Computed values

1. monoclinic BaAl$_2$ZrO$_6$ in P2$_1$/c: mBJ hole mass (harmonic mean over directions) 1.803 m_e
2. tetragonal Ca$_2$Ir$_4$Ge$_3$Sb in P$\bar{4}$m2: DFT (r2SCAN) width of hyperbolic range 0.00 eV, mean interband ε2 from 800 to 2500 nm 34
3. SrNiRuGe2 in I-4m2, +1.6% biaxial strain in the (100) plane, other dimensions held: DFT (r2SCAN) mean distance to the nearest neighbour 2.584 Å, shortest distance from Sr to its first shell of neighbours 3.307 Å, longest distance from Sr to its first shell of neighbours 3.525 Å
4. Ca2Mg2GeSi in P4mm: hybrid DFT (HSE06) calculated band gap 0.50 eV
5. tetragonal LaFe$_2$C$_2$ in I4/mmm: MACE-MPA-0 (machine-learned potential) lowest optical phonon at the zone centre (negative if imaginary) 86.97 cm⁻¹
6. monoclinic BiInSeS$_2$ in P2$_1$/m: r²SCAN+rVV10 electrons per atom (filled shells, Se 4p) 4.6, band centre from the valence band top (filled shells, Se 4p) -2.03 eV, electrons per atom (filled shells, S 3p) 4.6, band centre from the valence band top (filled shells, S 3p) -2.17 eV
7. orthorhombic CoInGa$_2$ in Cmcm: DFT (r2SCAN) electrons per atom (filled shells, Ga 4s) 1.1, band centre from the Fermi level (filled shells, Ga 4s) -6.29 eV, electrons per atom (filled shells, Ga 4p) 2.1, band centre from the Fermi level (filled shells, Ga 4p) -3.98 eV
8. monoclinic Li$_2$SrSnBr$_6$ in C2/c: r²SCAN+rVV10 energy above hull 57 meV/atom, cohesive energy 3.37 eV/atom, density 3.69 g/cm³, formation energy with spin-orbit coupling -1.612 eV/atom
9. glassy Al$_{11.7}$Si$_{11.3}$K$_{10.5}$B$_{8.4}$O$_{58.1}$: r²SCAN+rVV10 (remark: a learned potential made the glass) harmonic heat capacity (500 K) 0.974 J/(g K), harmonic heat capacity (600 K) 1.03 J/(g K)
10. cubic PaRu$_3$ in Pm$\bar{3}$m: DFT (r2SCAN) states at the Fermi level 1.01 per eV per atom
11. BaEr2CuO5 in Pnma: DFT (r2SCAN) mean electron mass 13.00 m_e
12. orthorhombic Sc$_2$Mg$_3$Zr$_3$ in Amm2: DFT (r2SCAN) net moment 0.00 μB/atom
13. CdCl2-type NiCl$_2$, at T = 300 K: r²SCAN+U+rVV10 lattice thermal conductivity 11 W/(m K), isotopically pure lattice thermal conductivity 11 W/(m K), lattice thermal conductivity in 100 nm grains 7.9 W/(m K), lattice thermal diffusivity 5.5 mm²/s, isochoric heat capacity 1.92 MJ/(m³ K), heat capacity weighted anharmonic linewidth percent of frequency 1.2
14. monoclinic Ba$_2$Ca$_3$Bi$_4$ in P2$_1$/c: HSE06 + spin-orbit coupling undoped conductivity over relaxation time (best conducting, 300 K) 0.0048 ×10¹⁸ per Ω m s, undoped conductivity over relaxation time (best conducting, 600 K) 0.36 ×10¹⁸ per Ω m s, undoped conductivity over relaxation time (best conducting, 900 K) 1.8 ×10¹⁸ per Ω m s, undoped conductivity over relaxation time (second, 300 K) 0.0044 ×10¹⁸ per Ω m s, undoped conductivity over relaxation time (second, 600 K) 0.30 ×10¹⁸ per Ω m s, undoped conductivity over relaxation time (second, 900 K) 1.5 ×10¹⁸ per Ω m s
15. trigonal MgInAlF$_6$ in P312, (11$\bar{2}$0)-oriented surface, outermost layer F, subsurface F and F, from the bulk band edges: hybrid DFT (HSE06) surface electron affinity 2.08 eV
16. trirutile-type NiTa$_2$O$_6$: DFT (PBE) calculated least direct gap 1.50 eV
17. orthorhombic Ti$_3$Nb$_{13}$ in Amm2: r²SCAN+DMFT at 600 K with a fixed double counting, paramagnetic paramagnet's gap by DMFT 0.0 eV, mass enhancement by DMFT 1.11, electronic heat capacity coefficient γ by DMFT, per formula unit 58.6 mJ/(mol K²), largest instantaneous local moment along one axis by DMFT 1.73 μB, paramagnet's largest lasting local moment along one axis by DMFT 0.20 μB
18. HfZrTi2N4 in Cmmm: PET-OMAD-S (machine-learned potential) energy of formation -1.91 eV/atom
19. monoclinic P$_4$Se$_2$S$_3$ in C2/c, fixed As$_4$Se$_2$S$_3$ cell: r²SCAN+rVV10 onset of strong absorption (10 per μm) 1.582 eV, reflectance at 589 nm 27.69 %, refractive index at 589 nm 3.045, refractive index at 193 nm 2.052, extinction coefficient at 193 nm 1.419
20. orthorhombic HfSn$_3$O$_8$ in C222: DFT (PBEsol) (remark: without LO-TO splitting) top optical phonon 756 cm-1
21. CsMnPO3F3 in P21: r²SCAN+U nearest neighbours (P–O) 1.50 Å, nearest neighbours (P–F) 1.56 Å, nearest neighbours (Mn–F) 1.81 Å, nearest neighbours (Cs–O) 3.00 Å, nearest neighbours (Cs–F) 3.09 Å
22. monoclinic Y$_2$ScZrAs$_4$ in P2/m: DFT (r2SCAN) shear modulus 64.3 GPa, Young's modulus 157 GPa, Poisson ratio 0.22, density 5.70 g/cm³, hydrostatic bulk modulus 95.0 GPa, universal anisotropy index 0.55
23. SrMg11Ni in C2/m: DFT (r2SCAN) interband ε2 (0.5 eV) 123, interband ε2 (0.75 eV) 63, interband ε2 (1 eV) 39, interband ε2 (1.25 eV) 34, interband ε2 (1.5 eV) 28, interband ε2 (2 eV) 16
24. ZnPS3 in R-3: r²SCAN+D3(BJ) volume 19.6 Å³/atom
25. MgMnAu2 in P4/mmm, (110) surface, 4.5 Å film: PBEsol+DMFT largest lasting moment of a d shell in the paramagnet 3.902 μB, largest instantaneous moment of a d shell 3.962 μB
26. Y5BSe4 in I4/m, neutral B vacancy, 40-atom cell: r²SCAN+SOC density of states within about 0.4 eV of the Fermi level 0.349 states/eV per atom
27. orthorhombic PdGe(101)/cubic PbS(111) interface: r²SCAN+rVV10 (remark: this method failed a lab check: work of separation) work of separation 0.621 J/m²
28. SrCuO3 in Pm-3m, double counting: following, bands: pbesol, kelvin: 600: PBEsol+DMFT at 600 K magnetic ions' share of the states at the poorer edge of the gap by DMFT, taken as 0 if there is no gap or a wide band sets it 0.00 %
29. rhombohedral CS$_{14}$ in R$\bar{3}$m, pressure: 6 GPa: r²SCAN+D3(BJ) (remark: without LO-TO splitting) top optical phonon 1555 cm-1
30. Cu2AlBSe4 in I-4: DFT (r2SCAN) (remark: signs depend on the cell's orientation) piezoelectric strain coefficient (d14) -0.8 pC/N, piezoelectric strain coefficient (d15) -1.3 pC/N, piezoelectric strain coefficient (d31) -1.6 pC/N, piezoelectric strain coefficient (d36) 1.9 pC/N
31. orthorhombic CuNiPtO$_4$ in Imma: r²SCAN+U quadrupole coupling size (Ni) 6.42 MHz, highest NQR line (Ni) 3.21 MHz
32. Y4PtIn in F-43m: DFT (r2SCAN) density 6.77 g/cm³, energy above competing phases 1 meV/atom, cohesive energy 4.85 eV/atom, states at Fermi level 0.88 per eV per atom